crystal & symmetry & system & method & result \\
\hline
CuNiCa$_2$ & Amm2 & - & HSE06 & electronic density of states near the Fermi level (within about 0.2 eV) 0.446 states/eV per atom; avg. Fermi velocity v$_F$ 4.931 10⁵ m/s \\
RuGe$_2$ & C2/m & - & LDA & electronic density of states near the Fermi level (within about 0.2 eV) 0.239 states/eV per atom \\
Zn$_2$AuGe & P4/mmm & - & HSE06 & electronic density of states near the Fermi level (within about 0.2 eV) 0.261 states/eV per atom; avg. Fermi velocity v$_F$ 12.18 10⁵ m/s \\
Hf4InAl & P-6m2 & on the lattice of Sc4InAl & rev-vdW-DF2 & electronic density of states near the Fermi level (within about 0.2 eV) 0.992 states/eV per atom \\